MgZn₃Se₃Te (No. 156) by HSE06 => cell volume 203.4 Å³, number of atoms in the cell 8